LDA run on rhombohedral AlLuYLaO6 in R3 (remark: doubtful: it includes the strain energy of another functional's geometry) finished: Y2LuAlO6–La2LuAlO6 mixing energy (R-3 endmembers as reference) = 4.274 meV per atom